Formula	Space group	Case	Theory	PBEsol-BTE average phonon linewidth normalized by frequency at 300 K [%]
Sc3Al5O12	Ia-3d	temperature: 300, grain: 20	Boltzmann equation in PBEsol	3.03